DFT results

rhombohedral BeCd2HgS4 [R3m, no. 160]
functional: LDA
unit cell volume (hexagonal axes): 518.0 Å³
number of atoms in the cell: 24
volume per atom: 21.58 Å³

tetragonal AgCd6Sn [P4/mmm, no. 123]
functional: PBEsol
unit cell volume (Z = 1): 168.1 Å³

triclinic Fe3O12V5 [P1, no. 1]
functional: r2SCAN+U
unit cell volume (20 atoms): 202.8 Å³
volume per atom: 10.14 Å³

cubic Ba2O6PuTa [Fm-3m, no. 225]
functional: r²SCAN
unit cell volume (40 atoms): 634.4 Å³

trigonal Ni3PtSiTi [P3m1, no. 156]
functional: PBEsol
unit cell volume: 148.6 Å³
number of atoms in the cell: 12

monoclinic AcRb2Te4Y [P2/m, no. 10]
functional: PBEsol
unit cell volume (Z = 1): 312.7 Å³

rhombohedral FeNi2O6Sb [R3, no. 146]
functional: r2SCAN+U
unit cell volume (hexagonal axes): 314.4 Å³
number of atoms in the cell: 30
volume per atom: 10.48 Å³

rhombohedral C5HfNb4 [R-3m, no. 166]
functional: PBE
unit cell volume (hexagonal axes, Z = 3): 344.8 Å³
volume per atom: 11.49 Å³

hexagonal Ga3RuSr2 [P63/mmc, no. 194]
functional: r²SCAN
unit cell volume: 259.6 Å³
number of atoms in the cell: 12

hexagonal Cu6YZr2 [P6/mmm, no. 191]
functional: r²SCAN
unit cell volume: 143.8 Å³
number of atoms in the cell: 9
volume per atom: 15.98 Å³

ZrTeHI [R3m]
functional: r2SCAN+D3(BJ)
unit cell volume (hexagonal axes): 275.2 Å³
number of atoms in the cell: 12
volume per atom: 22.93 Å³

hexagonal Cl6Pb2Sr [P-62m, no. 189]
functional: vdW-DF-cx
unit cell volume: 222.8 Å³
number of atoms in the cell: 9
volume per atom: 24.75 Å³

Ni2ZnGe [Fm-3m]
functional: PBE
unit cell volume: 196.6 Å³
number of atoms in the cell: 16

rhombohedral NpOsPt [R3m, no. 160]
functional: PBE
unit cell volume (hexagonal axes, Z = 12): 663.1 Å³
volume per atom: 18.42 Å³

Ir2Al3 [P-3m1]
functional: r²SCAN
unit cell volume (5 atoms): 77.30 Å³

orthorhombic InO4Sb3Se2 [Amm2, no. 38]
functional: PET-OMat-S (machine-learned potential)
unit cell volume (20 atoms): 346.6 Å³

tetragonal PtRu2Zr3 [P4/mmm, no. 123]
functional: MACE-MPA-0 (machine-learned potential)
unit cell volume: 109.0 Å³
number of atoms in the cell: 6

tetragonal Al4AuPd3Y2 [P-4m2, no. 115]
functional: r²SCAN
unit cell volume (Z = 1): 186.8 Å³

Ir2PdZn9 [P4/mmm]
functional: r²SCAN
unit cell volume (12 atoms): 164.3 Å³

monoclinic BTiW [C2/m, no. 12]
functional: r²SCAN
unit cell volume (Z = 4): 146.5 Å³

tetragonal HgPb4Rh [I422, no. 97]
functional: PBE
unit cell volume (12 atoms): 313.8 Å³
volume per atom: 26.15 Å³

hexagonal CaNi3Zn2 [P6/mmm, no. 191]
functional: LDA
unit cell volume: 82.44 Å³
number of formula units Z: 1

monoclinic AsGaIn3PSb2 [Cm, no. 8]
functional: BEEF-vdW
unit cell volume: 497.3 Å³
number of formula units Z: 2

Ca2HfThBr12 [Pmm2]
functional: rVV10
unit cell volume (16 atoms): 459.6 Å³